First-principles data

crystal	symmetry	theory	result
ScPtIn2	Cmcm	DFT (PBEsol)	unit cell volume 323.4 Å³; number of formula units Z 4
Au5In6Se12I	Fmm2, no. 42	HSEsol	unit cell volume 2781 Å³; number of atoms in the cell 96
BaPdGeSi2	I4mm, no. 107	rev-vdW-DF2	unit cell volume (10 atoms) 210.8 Å³
V8Au2AlSiB4	Imm2	HSE06 hybrid DFT	unit cell volume 390.3 Å³; number of formula units Z 2
Ba2CaSnSe3S	Pm, no. 6	DFT (PBEsol)	cell volume 237.4 Å³; number of formula units Z 1; volume per atom 29.68 Å³
Ag3Al5	P-6m2, no. 187	HSE06 hybrid DFT	volume of the conventional unit cell 133.7 Å³; number of atoms in the cell 8; volume per atom 16.71 Å³
Cs2SrF4	Cmce	r2SCAN+rVV10	cell volume 654.9 Å³; number of atoms in the cell 28
Ca3Cu2O5	Immm, no. 71	r2SCAN+D4	conventional cell volume 239.7 Å³; number of atoms in the cell 20